GGA-PBEsol predicts that Al4HfZrO10 (#38) has a cell volume V of 354.2 Å³, a number of formula units Z of 2 and a volume per atom of 11.07 Å³.
SevenNet-l3i5 (machine-learned potential) gives Ni5ZnAl2 (#65) a cell volume V of 186.5 Å³ and a number of atoms in the cell of 16.
r²SCAN predicts that La3Au2Zn2Si4 (#71) has a cell volume V (Z = 2) of 464.9 Å³.
PET-MAD-S 1.6 (machine-learned potential) gives KScSe2 (#166) a cell volume V (hexagonal axes, Z = 3) of 313.4 Å³.
r²SCAN+rVV10 predicts that GaB5N5Sb (#156) has a cell volume V (Z = 1) of 120.7 Å³.
SCAN predicts that NbGe2 (I4/mmm) has a cell volume V (6 atoms) of 95.97 Å³.
optPBE-vdW gives Zr5In3 (#65) a cell volume V (Z = 2) of 361.0 Å³ and a volume per atom of 22.56 Å³.
DFT-LDA predicts that Al3PAs2 (Imm2) has a cell volume V of 258.2 Å³ and a number of formula units Z of 2.
r²SCAN gives Cu5Si2 (Cmcm) a cell volume V (28 atoms) of 349.7 Å³.
r²SCAN+rVV10 predicts that WOI4 (#2) has a cell volume V of 185.4 Å³ and a number of atoms in the cell of 6.
r²SCAN gives SmMn6Ge6 (#191) a cell volume V of 192.0 Å³ and a number of formula units Z of 1.
r²SCAN gives HfAu4 (I4/m) a cell volume V of 178.2 Å³ and a number of formula units Z of 2.
r²SCAN+rVV10 gives InAlS2 (#15) a cell volume V of 380.2 Å³ and a number of formula units Z of 4.
r²SCAN+rVV10 predicts that Sc5Te4Se4 (#12) has a cell volume V of 2126 Å³ and a number of atoms in the cell of 78.
GGA-PBEsol gives cubic KZnF3 a cell volume V of 66.54 Å³ and a number of formula units Z of 1.
PET-MAD-S 1.6 (machine-learned potential) predicts that Hf2ZrN2 (R-3m) has a cell volume V (hexagonal axes, Z = 3) of 211.2 Å³.
optB88-vdW predicts that rock-salt InN (#225) has a cell volume V of 104.0 Å³, a number of atoms in the cell of 8 and a volume per atom of 13.00 Å³.
r²SCAN gives NaZr6AlBi (#129) a cell volume V of 430.6 Å³ and a number of atoms in the cell of 18.
GGA-PBEsol gives LaRhIn5 (#123) a cell volume V (Z = 1) of 164.3 Å³.
GGA-PBEsol gives NiRu2Al3 (#164) a cell volume V (Z = 1) of 75.99 Å³.
PET-OMAD-S (machine-learned potential) predicts that GeSb2Te4 (#166) has a cell volume V (hexagonal axes, Z = 3) of 604.4 Å³ and a volume per atom of 28.78 Å³.
r²SCAN predicts that W4Pd (#69) has a cell volume V of 312.9 Å³ and a number of atoms in the cell of 20.
r²SCAN gives ThCu2Si2 (#139) a cell volume V (Z = 2) of 165.3 Å³.
GGA-PBE predicts that CaTe2 (#58) has a cell volume V (Z = 2) of 226.3 Å³ and a volume per atom of 37.71 Å³.